ZnAu2SnSe4 [I-4] by HSE06 → unit cell volume 417.8 Å³, number of formula units Z 2
Pb(OH)₂ [P2₁, No. 4] by r2SCAN+rVV10 → unit cell volume 118.1 Å³, number of atoms in the cell 10, volume per atom 11.81 Å³
HfZrTiO6 [P3m1] by PBEsol → unit cell volume 91.63 Å³, number of atoms in the cell 9, volume per atom 10.18 Å³
MgPt₂In [Cmcm, No. 63] by LDA → unit cell volume (Z = 4) 256.6 Å³
RbTiO(AsO₄) [Pna2₁, No. 33] by HSE06 → unit cell volume (64 atoms) 959.4 Å³
Li₂ScPuSe₄ [P2/m, No. 10] by r2SCAN → unit cell volume 180.4 Å³, number of atoms in the cell 8
ZrBeB [P6₃/mmc, No. 194] by r2SCAN → unit cell volume 70.26 Å³, number of formula units Z 2
LaYPt2 [Amm2] by PET-MAD-S 1.6 (machine-learned potential) → unit cell volume (8 atoms) 188.7 Å³
UPdSn [F-43m, No. 216] by r2SCAN → unit cell volume 298.8 Å³, number of atoms in the cell 12
SrLa2SnO6 [R-3] by SevenNet-l3i5 (machine-learned potential) → unit cell volume (hexagonal axes) 487.1 Å³, number of formula units Z 3
AuZn5 [P-62m] by PBEsol → unit cell volume 85.88 Å³, number of formula units Z 1
Cu₁₆Se₃S₅ [P2, No. 3] by r2SCAN → unit cell volume 366.0 Å³, number of formula units Z 1
TiSiO₄ [P2₁/c, No. 14] by PBEsol → unit cell volume 108.4 Å³, number of atoms in the cell 12
In₃Ga₂AlN₆ [P3m1, No. 156] by PBE → unit cell volume (Z = 1) 164.3 Å³
Sc₃Fe₄AlGe [I2₁2₁2₁, No. 24] by r2SCAN → unit cell volume 556.9 Å³, number of atoms in the cell 36, volume per atom 15.47 Å³
Cr₈Al₃C [P422, No. 89] by PBEsol → unit cell volume (Z = 1) 139.0 Å³